At the SevenNet-l3i5 (machine-learned potential) level, Ni6SnSb [P-6m2] shows a unit cell volume of 102.8 Å³ and a number of atoms in the cell of 8.

According to DFT-PBE, PtCoOSe [R3m] has a unit cell volume (hexagonal axes) of 170.6 Å³ and a number of formula units Z of 3.

According to optB88-vdW, SrO₂ [I4/mmm] has a unit cell volume (6 atoms) of 85.71 Å³.

According to r2SCAN+rVV10, PtWSe4 [R-3m] has a unit cell volume (hexagonal axes) of 397.7 Å³ and a number of formula units Z of 3.

According to DFT-PBEsol, Cd₄MgZnSe₅Te [Cm] has a unit cell volume of 667.0 Å³ and a number of atoms in the cell of 24.

According to DFT (r2SCAN), RbAuF₆ [R-3] has a unit cell volume (hexagonal axes, Z = 3) of 380.2 Å³.

According to DFT (r2SCAN), InGa₃BP₅ [R3m] has a unit cell volume (hexagonal axes) of 587.7 Å³, a number of atoms in the cell of 30 and a volume per atom of 19.59 Å³.

At the DFT (r2SCAN) level, LiN₃ [C2/m] shows a unit cell volume (Z = 2) of 85.52 Å³.

According to DFT-PBEsol, CrTi2HfN4 [R3m] has a unit cell volume (hexagonal axes) of 230.6 Å³, a number of atoms in the cell of 24 and a volume per atom of 9.607 Å³.

According to DFT-PBEsol, Ti4MoAl3 [I4/mmm] has a unit cell volume of 250.3 Å³ and a number of formula units Z of 2.

At the DFT (r2SCAN) level, LaWN₃ [Pmc2₁] shows a unit cell volume of 130.6 Å³, a number of formula units Z of 2 and a volume per atom of 13.06 Å³.

According to DFT-PBE, WC-type VN has a unit cell volume of 17.25 Å³ and a number of atoms in the cell of 2.

According to r2SCAN+rVV10, Ni₂S₃ [Pmn2₁] has a unit cell volume of 745.0 Å³, a number of formula units Z of 10 and a volume per atom of 14.90 Å³.

According to DFT (r2SCAN), KDyTiO4 [Pbcm] has a unit cell volume (Z = 4) of 375.5 Å³.

At the r2SCAN+D3(BJ) level, VMo₃SSe₇ [Pm] shows a unit cell volume of 239.5 Å³, a number of formula units Z of 1 and a volume per atom of 19.96 Å³.

According to DFT (r2SCAN), Zn₂ScAlO₅ [P6₃/mmc] has a unit cell volume (Z = 2) of 198.4 Å³.